Simulation summary

## Y8Te4Se3S (R-3m, no. 166)
r²SCAN+rVV10 results
zz component of the Se electric-field-gradient tensor in its principal axis system: -1.76 ×10²¹ V/m²
Se quadrupolar asymmetry parameter η_Q: 0.43
zz component of the S electric-field-gradient tensor in its principal axis system: -0.36 ×10²¹ V/m²
S quadrupolar asymmetry parameter η_Q: 0.00
absolute value of eQV_zz/h at the sulfur nucleus: 0.601 MHz
highest pure quadrupole resonance frequency of sulfur: 0.301 MHz

## CsBi2F7 (Cmmm), at 5 GPa
SevenNet-l3i5 (machine-learned potential) results
volume: 18.5 Å^3/atom

## CuBe (R-3m, no. 166)
DFT (r2SCAN) results
magnetic moment per atom: 0.00 μB/atom

## KC3O3 (Fddd)
DFT (r2SCAN) results
pressure coefficient of the band gap dE_g/dP: -68.5 meV/GPa
calculated band-gap deformation potential dE_g/d ln V: 1.28 eV
calculated V(∂E_g^dir/∂V): 0.90 eV
bulk modulus −V(∂P/∂V): 18.7 GPa

## AgCu2TaSe4 (P-42m), F on Se's site, in the growth that favours it most
r²SCAN+rVV10 with HSE06 band edges results
formation energy with the Fermi level at midgap: 2.58 eV

## HfAuCuIn (F-43m, no. 216)
DFT-LDA results
volume: 16.8 Å^3/atom

## Ca3GaN3 (P63/m), electrons
r²SCAN + spin-orbit coupling results
thermopower S with 1e+18 carriers/cm³ at 900 K: -473 uV/K
thermopower S with 1e+19 carriers/cm³ at 900 K: -280 uV/K
thermopower S with 1e+20 carriers/cm³ at 900 K: -115 uV/K

## Sc2Fe3Rh (P63/mmc, no. 194)
DFT (r2SCAN) results
optical dielectric constant (real part, 633 nm): -5.2
Im(ε) at 633 nm: 19

## YMg2In (P4/mmm, no. 123)
DFT (r2SCAN) results
optical dielectric constant (real part, 633 nm): 1.8
Im(ε) at 633 nm: 15

## Cs3NbO8 (I-42m, no. 121), on the lattice of Rb3NbO8
hybrid DFT (HSE06) results
average distance from each atom to its closest neighbor: 1.855 Å
average distance from the Cs site to its first coordination shell: 3.097 Å

## CaO2 (C2/c, no. 15), at 300 K
DFT (r2SCAN) results
phonon frequency at 50% of cumulative κ_lat (grain size 100 nm): 170 cm^-1
phonon frequency at 90% of cumulative κ_lat (grain size 100 nm): 273 cm^-1

## MgHgZnF6 (P-31c, no. 163)
r²SCAN + spin-orbit coupling results
valence-band spin splitting Δ_v: 0.00 meV
k-linear spin-splitting coefficient of the valence band: 0.00 eV Å
spin splitting Δ_CB: 0.00 meV
spin-splitting coefficient α for conduction electrons: 0.00 eV Å